Calculations on trigonal F$_6$LiRu in P312, trigonal with HSE06 yield a largest spin moment on one atom of 1.893 μB. With HSE06, we obtain for brucite magnesium hydroxide in P$\bar{3}$m1, trigonal a computed band gap of 6.2 eV. With r2SCAN, we obtain for triclinic B$_3$Ba$_2$O$_9$ScZn in P$\bar{1}$, triclinic a rms displacement at 298 K (O, a) of 0.106 Å, a rms displacement at 298 K (O, b) of 0.102 Å and a rms displacement at 298 K (O, c) of 0.089 Å. With r2SCAN, we obtain for tetragonal Au$_4$Cu$_4$Sn in I4/m, tetragonal an elastic constant (C16) of 2.4 GPa. With r2SCAN+rVV10, we obtain for monoclinic GeTe$_6$V in C2/m, monoclinic a field gradient Vzz (Ge) of -11.1 ×10²¹ V/m², a field gradient's asymmetry (Ge) of 0.10, a quadrupole coupling size (Ge) of 52.6 MHz, a highest NQR line (Ge) of 8.76 MHz, a field gradient Vzz (V) of 2.46 ×10²¹ V/m² and a field gradient's asymmetry (V) of 0.40. Calculations on trigonal As$_2$Br$_9$Rb$_3$ in P$\bar{3}$m1, trigonal with HSE06 yield a computed least direct gap of 2.44 eV. Calculations on HfZrRhPd in F-43m with r2SCAN yield a reflectance (450 nm) of 25 %, a reflectance (550 nm) of 48 %, a reflectance (633 nm) of 66 % and a reflectance (650 nm) of 70 %. With r2SCAN with HSE06 band edges, we obtain for Cd on Na's site in NaCdAs in Pnma (in the growth that favours it most) a formation energy with Fermi level in mid gap of 0.23 eV. With a model fitted to full electron-phonon transport (PBEsol, on bands fitted to HSE06's, with spin-orbit coupling), we obtain for tetragonal S$_4$SnZn$_2$ in I$\bar{4}$2m, tetragonal a best power factor with holes, as a mean over directions, by a model fitted to full matrix elements of 10 μW/(cm K²). With r2SCAN with HSE06 band edges, we obtain for Li vacancy in LiC2O2 in C2/m (in the growth that favours it most) (remark: further charges may be stable) a formation energy with Fermi level in mid gap of 0.64 eV. With r2SCAN, we obtain for orthorhombic AlHgSbTe in Pmn2$_1$, orthorhombic a net moment of 0.0 μB/atom. Calculations on a ZrTe (10$\bar{1}$0) [P$\bar{6}$m2]/HfS$_3$ (001) [P2$_1$/m] stack with r2SCAN+rVV10 yield a shortest distance across of 3.64 Å and an interface dipole of -0.15 eV. Calculations on Fr2NaScBr2Cl4 in No. 139 (at the lattice parameters of Fr2AgScBr2Cl4) with PBE0 yield a computed band gap of 5.8 eV. With r2SCAN, we obtain for Li3CaMnN3 in R-3 a bulk over shear modulus of 1.31, a longitudinal sound speed of 7.88 km/s, a transverse sound speed of 4.85 km/s, a mean sound speed of 5.35 km/s, a Debye temperature of 720 K and a minimum lattice thermal conductivity of 2.0 W/(m K). With HSE06, we obtain for a (001) slab of cubic PbTe$_2$ in Pa$\bar{3}$, cubic (11.4 Å film) (remark: doubtful: it includes the strain energy of another functional's geometry) a surface energy of 0.2 J/m2. With HSE06, we obtain for monoclinic Pb$_4$SeSnTe$_4$ in C2/m, monoclinic a computed smallest direct gap of 0.806 eV. With r2SCAN, we obtain for tetragonal MgY in P4/nmm, tetragonal a largest spin moment within a sphere of 0.16 μB. Calculations on rhombohedral Ga$_4$NiRh$_2$Sr in R$\bar{3}$m, rhombohedral with r2SCAN yield a reflectance (450 nm) of 44 %, a reflectance (550 nm) of 49 %, a reflectance (633 nm) of 62 % and a reflectance (650 nm) of 63 %. Calculations on triclinic In$_2$MgO$_6$V in P1, triclinic (at 600 K) with r2SCAN+U yield a lattice thermal conductivity (a) of 3.9 W/(m K), a lattice thermal conductivity (b) of 3.8 W/(m K) and a lattice thermal conductivity (c) of 3.7 W/(m K). Calculations on electrons in the conduction band of rhombohedral KPt$_2$S$_3$ in R$\bar{3}$m, rhombohedral with HSE06+SOC yield a highest power factor over relaxation time (300 K) of 11 ×10¹⁰ W/(m K² s), a highest power factor over relaxation time (600 K) of 28 ×10¹⁰ W/(m K² s) and a highest power factor over relaxation time (900 K) of 41 ×10¹⁰ W/(m K² s). With r2SCAN with HSE06 band edges, we obtain for an O vacancy defect (Vac$_\text{O}$) in rhombohedral B$_2$CaO$_6$Sn in R$\bar{3}$, rhombohedral (remark: further charges may be stable) a zero phonon line (hole capture at charge 0) of 2.97 eV, a relaxation energy (hole capture at charge 0) of 2.01 eV, a mean phonon energy (hole capture at charge 0) of 58 meV, a lower bound on the Huang Rhys factor (hole capture at charge 0) of 34.5, a classical barrier to nonradiative capture (hole capture at charge 0) of 0.12 eV and an emission peak if radiative (hole capture at charge 0) of 0.97 eV. With r2SCAN, we obtain for monoclinic B$_2$Pd$_8$Sb in C2/m, monoclinic a unscreened plasma energy of free electrons of 4.46 eV, a least unscreened plasma energy over polarisations of 3.88 eV, a plasmonic quality −ε1/ε2 at 633 nm of 0.44, a sunlight absorbed by an opaque piece of 36 %, a daylight through a 10 nm film of 29 % and a width of hyperbolic range of 0.00 eV. With r2SCAN, we obtain for a (101) slab of tetragonal SeSiTh in I4/mmm, tetragonal (top layer a half-occupied layer of Si, then Se) a surface energy of 1.1 J/m2. Calculations on a TmIn$_3$ (111) [Pm$\bar{3}$m]/CuAlO$_2$ (11$\bar{2}$0) [R$\bar{3}$m] stack, lattice match 3 with r2SCAN+rVV10 yield a shortest distance across of 2.14 Å and an interface dipole of 0.531 eV. With r2SCAN, we obtain for Ti3Ir2Zn in P-3m1 (remark: elastically unstable) an elastic constant (C11) of 288 GPa, an elastic constant (C12) of 171 GPa, an elastic constant (C13) of 112 GPa, an elastic constant (C33) of 204 GPa, an elastic constant (C44) of -34.9 GPa and an elastic constant (C14) of 5.4 GPa. With r2SCAN+rVV10, we obtain for monoclinic C$_2$Pr$_2$S in C2/m, monoclinic a density of 5.75 g/cm³, an energy above competing phases of -62 meV/atom and a states at Fermi level of 0.30 per eV per atom. Calculations on monoclinic CuHPO$_3$·2H$_2$O in P2$_1$/c, monoclinic with r2SCAN+rVV10 yield a computed least direct gap of 1.60 eV. With r2SCAN, we obtain for orthorhombic AlMoO$_7$V in Pnma, orthorhombic (at 300 K) a frequency below which heat is carried in 100 nm grains (50%) of 94 cm-1 and a frequency below which heat is carried in 100 nm grains (90%) of 367 cm-1. Calculations on orthorhombic Al$_2$Bi$_2$KNaSb$_6$ in Pmn2$_1$, orthorhombic (temperature: 300) with r2SCAN+rVV10 yield a lattice thermal conductivity in its best direction at 300 K by the Boltzmann equation in r2SCAN of 1.72 W/(m K), a mean lattice thermal conductivity with one isotope of each element at 300 K by the Boltzmann equation in r2SCAN of 0.90 W/(m K), a share of the heat-carrying phonons' scattering that is by four-phonon collisions at 300 K by the Boltzmann equation in r2SCAN of 16.6 %, a free path beyond which half of the heat is carried at 300 K by the Boltzmann equation in r2SCAN of 11.7 nm, a lattice thermal conductivity along a at 300 K by the Boltzmann equation in r2SCAN of 1.72 W/(m K) and a lattice thermal conductivity along b at 300 K by the Boltzmann equation in r2SCAN of 0.46 W/(m K). Calculations on SrZnO2 in Pnma with r2SCAN+rVV10 yield a density of 5.66 g/cm³, an energy above competing phases of -14 meV/atom and a cohesive energy of 4.71 eV/atom. With r2SCAN+D4, we obtain for monoclinic AlO$_8$Te$_2$V in P2$_1$/c, monoclinic a bulk modulus of 52 GPa. Calculations on orthorhombic BiCrO$_4$ in Cmcm, orthorhombic with r2SCAN+U yield a density of 5.95 g/cm³.